DFT results

Crystal, Symmetry, Case, Theory, Remark, Result
ZnBeTe₂, P-4m2, hole-type charge carriers, HSE06+SOC, -, absolute Seebeck coefficient S(T = 600 K) at doping level N = 1e+18 cm⁻³ 521 μV K⁻¹; absolute Seebeck coefficient S(T = 600 K) at doping level N = 1e+19 cm⁻³ 330 μV K⁻¹; absolute Seebeck coefficient S(T = 600 K) at doping level N = 1e+20 cm⁻³ 166 μV K⁻¹; absolute Seebeck coefficient S(T = 600 K) at doping level N = 1e+21 cm⁻³ 56 μV K⁻¹
Fe₅PtPdNi₃ (010), Amm2, 7.2 Å thick, SOGGA, doubtful: it includes the strain energy of another functional's geometry, γ_surf 2.72 J m⁻²
K₂NaAlAs₂, Ibam, -, r2SCAN+rVV10, -, potassium phonon band centre 107 1/cm; sodium phonon band centre 182 1/cm; aluminum phonon band centre 270 1/cm; arsenic phonon band centre 136 1/cm
Na3Ni2RuO6, C2/m, -, r2SCAN+U, -, hole effective mass along the a axis 1.4 m₀; m_h* (∥ b) 1.4 m₀
YAu₁₁In, C2/m, -, r2SCAN, -, ⟨ε_2^inter⟩ (800–2500 nm) 53
K2U3N6, C2/m, -, r2SCAN, -, E above hull 47 meV/atom; cohesive energy 5.54 eV per atom; D_calc 7.01 g/cm3; formation enthalpy with spin-orbit coupling -1.330 eV per atom
Sc₈Au₂C₃N₃, P-3m1, -, r2SCAN, -, unscreened Drude plasma energy 2.74 eV; lowest unscreened intraband plasma energy over electric-field directions 0.54 eV; energy of the lowest plasmon mode 12.46 eV; localized surface plasmon resonance quality factor −ε_1/ε_2 at 633 nm 0.13; solar-weighted absorptance of an optically thick sample 49 %; daylight transmission at 10 nm thickness 39 %
Cs₂KRbTe₆, Cm, -, r2SCAN, -, formation energy from the elements -0.89 eV per atom